crystal  space group  functional  result
monoclinic Al₂As₂Ga₄P₃Sb  Cm  DFT (PBE)  unit-cell volume (Z = 2) 555.0 Å³; volume per atom 23.13 Å³
ZnBeTe2  P-4m2  HSEsol  cell volume V (Z = 1) 99.32 Å³
CsCl-type HgLi  -  DFT (PBEsol)  conventional cell volume (2 atoms) 34.61 Å³
C12H26Br2CaN6O8  P-1  r2SCAN+rVV10  cell volume V 534.1 Å³; number of atoms in the cell 55
orthorhombic GeSnZr₄  Imma  r2SCAN meta-GGA  unit cell volume 518.9 Å³; number of atoms in the cell 24
antifluorite Li2S  Fm-3m  PET-OMAD-S (machine-learned potential)  conventional cell volume (Z = 4) 180.6 Å³
KRbLa2O4  P-6m2  MACE-MPA-0 (machine-learned potential)  volume of the conventional unit cell (8 atoms) 157.5 Å³
rhombohedral In₄O₉Sr₃  R32  DFT (PBEsol)  unit cell volume (hexagonal axes) 702.8 Å³; number of atoms in the cell 48
rhombohedral CrGeLi₂S₆  R3  PET-OMat-S (machine-learned potential)  volume of the conventional unit cell (hexagonal axes, Z = 3) 552.6 Å³
cubic GaMgPt₂  Fm3̄m  DFT (PBEsol)  unit-cell volume 237.5 Å³; number of formula units Z 4
hexagonal AlB₆Ta₂  P6/mmm  DFT (PBEsol)  cell volume V 80.01 Å³; number of atoms in the cell 9
beta-Mn₂O₇V₂  -  r2SCAN meta-GGA  unit-cell volume (Z = 2) 272.6 Å³
tetragonal Cl₂Cs₂I₂Pu  I4/mmm  r2SCAN+rVV10  unit cell volume 591.5 Å³; number of formula units Z 2
trigonal Ca₃Mg₃Sb₄  P3m1  r2SCAN meta-GGA  unit cell volume (Z = 1) 299.8 Å³
MoNi4Pd2Zn  P-4m2  r2SCAN meta-GGA  unit cell volume 99.82 Å³; number of formula units Z 1
NaB2H7  P21212  r2SCAN meta-GGA  cell volume V (20 atoms) 174.0 Å³